DFT results

When amorphous In39Zn32Sn29 oxide is calculated with r2SCAN+rVV10 (remark: a learned potential made the glass), the electronic dielectric constant is 4.42 and the static dielectric constant ε_0 is 15.7.